Calculated properties

r²SCAN run on Pd2CuZn (P4/mmm) finished: orbital-resolved DOS at E_F for Pd 4d (eV⁻¹ per Pd atom) = 0.097, orbital-resolved DOS at E_F for Cu 3d (eV⁻¹ per Cu atom) = 0.11, orbital-resolved DOS at E_F for Zn 3d (eV⁻¹ per Zn atom) = 0.006
r²SCAN run on Ca2 H6 Pd1 (I4/mmm, No. 139) finished: second-order elastic constant C11 = 152 GPa, second-order elastic constant C12 = 37.7 GPa, second-order elastic constant C13 = 33.4 GPa, second-order elastic constant C33 = 101 GPa, second-order elastic constant C44 = 46.8 GPa, second-order elastic constant C66 = 37.1 GPa
r²SCAN+rVV10 run on Mn1 Se4 Y2 (Fd-3m, No. 227), (110) slab, top layer half a plane of YSe2, then YMnSe2, from the bulk band edges finished: surface electron affinity χ = 4.77 eV
r²SCAN+rVV10 with HSE06 band edges run on MgF2(100)/SrO2(001) heterointerface finished: valence band offset E_v(film) − E_v(substrate) = -5.40 eV, conduction band offset E_c(film) − E_c(substrate) = -0.478 eV
r²SCAN run on NiPd3Ga4 (R3) finished: volume-normalized absorption cross section of a small nanosphere in water (400–700 nm) = 14 μm²/μm³, volume-normalized absorption cross section of a small nanosphere in water (700–1350 nm) = 5.0 μm²/μm³
HSE run on Na2 P1 S2 Se1 (C2/m, No. 12) finished: calculated bandgap energy = 3.54 eV
r²SCAN+rVV10 run on Ca2GaSbS5 (Pnma), (111) surface finished: specific surface energy = 0.44 J m⁻²
r²SCAN+rVV10 shifted to the HSE06 gap run on Br6 In1 Tl2 Tm1 (R3, No. 146) finished: n_o(589 nm) = 2.18, refractive index for 589 nm light polarised parallel to the c-axis = 2.12
r²SCAN run on Hf7S12 (P-1) finished: second-order elastic constant C45 = -0.7 GPa, second-order elastic constant C46 = 0.0 GPa, second-order elastic constant C56 = -0.4 GPa
r²SCAN+DMFT at 600 K run on Al1 O6 Ru2 (P42/mnm, No. 136), double counting: following, bands: r2scan, kelvin: 600 finished: magnetic-ion character at the poorer band edge in DMFT, set to 0 if gapless or if a wide band determines the gap = 0.00 %
r²SCAN run on Cu1 Zn4 Zr5 (P4/mmm, No. 123) finished: plasma energy = 2.56 eV, square root of the mean-square Fermi velocity = 2.61 ×10⁵ m/s, bulk resistivity × electron mean free path = 21.6 ×10⁻¹⁶ Ω m², plasma frequency along the direction where it is lowest = 2.11 eV, max. plasma freq. = 2.76 eV, product of bulk resistivity and mean free path (ρ_0λ) along the optimal axis = 18.2 ×10⁻¹⁶ Ω m²
SevenNet-l3i5 (machine-learned potential) run on Cu1 O4 Sr2 Zn1 (P4/mmm, No. 123) finished: softest optical mode frequency at q = 0 (negative if unstable) = 44.68 cm⁻¹
r²SCAN+rVV10 run on C12H6MnN2O4 (C2/c, No. 15) finished: effective mass of holes in a direction inclined at 5° to [10−1] = 16 m₀, hole mass along the b-axis = 19 m₀
HSE run on Au2 Cs1 O4 Rb1 (Amm2, No. 38) finished: calculated bandgap energy = 3.30 eV
r²SCAN+rVV10 run on chromium disulfide (R3m, No. 160), absolute temperature 300 K finished: frequency at 50% cumulative lattice thermal conductivity = 104 cm⁻¹, frequency at 90% cumulative lattice thermal conductivity = 188 cm⁻¹
r²SCAN+rVV10 run on SiBiP (Cc) finished: interband ε_2 at 0.5 eV = 1.5, interband ε_2 at 0.75 eV = 0.97, interband ε_2 at 1 eV = 1.2, interband ε_2 at 1.25 eV = 1.2, interband ε_2 at 1.5 eV = 1.8, interband ε_2 at 2 eV = 4.6
r²SCAN + spin-orbit coupling run on Ag9 Ga1 S6 (P1, No. 1) (remark: The undoped crystal's own electrons and holes change the coefficient by 10 μV/K or more up to 10¹⁹ per cm³ at 600 K and up to 10²⁰ at 900 K, and the second set's often at heavier doping and lower temperature too. Those values, of which some even have their sign reversed, hang on the gap, and on giving electrons and holes the same relaxation time. r2SCAN usually makes a gap too narrow. HSE06 gives these bands a gap of 0.89 eV) finished: thermopower S at room temperature (undoped, direction of third-highest electrical conductivity) = -503 μV K⁻¹, thermopower S at 600 K (undoped, direction of third-highest electrical conductivity) = -253 μV K⁻¹, thermopower S at 900 K (undoped, direction of third-highest electrical conductivity) = -183 μV K⁻¹
r²SCAN run on Al2 Ba2 Mg1 (C2/m, No. 12) finished: plasma energy = 2.13 eV, square root of the mean-square Fermi velocity = 2.93 ×10⁵ m/s, bulk resistivity × electron mean free path = 33.4 ×10⁻¹⁶ Ω m², plasma frequency along the direction where it is lowest = 1.79 eV, max. plasma freq. = 2.30 eV, product of bulk resistivity and mean free path (ρ_0λ) along the optimal axis = 28.8 ×10⁻¹⁶ Ω m²
r²SCAN run on Al2 Cr1 Ir2 Ni1 Ti2 (P-4m2, No. 115) finished: average interband ε₂ between 800 and 2500 nm = 22
LDA+SOC run on In3 Yb1, slab model of the (111) surface, ~8 Å thick, outermost In replaced by Ga (remark: doubtful) finished: average DOS within approximately ±0.2 eV of the Fermi level = 1.569 states/eV per atom
HSE06 + spin-orbit coupling run on Ba1 Ca1 Si1 (Pnma, No. 62), holes finished: (S²σ/τ)_max at room temperature = 10 ×10¹⁰ W/(m K² s), (S²σ/τ)_max at T = 600 K = 23 ×10¹⁰ W/(m K² s), (S²σ/τ)_max at T = 900 K = 34 ×10¹⁰ W/(m K² s)
r²SCAN+rVV10 run on Hg1 O8 Sr1 Tc2 (P-3m1, No. 164) finished: average volume per atom = 21.6 Å³ per atom
r²SCAN run on LaAl2CmO6 (Imm2, No. 44) finished: magnetic moment per Cm site = 6.47 Bohr magnetons
r²SCAN+rVV10 run on As1 Cl4 Cs1 (P21, No. 4) finished: electron effective mass m* = 0.68 m₀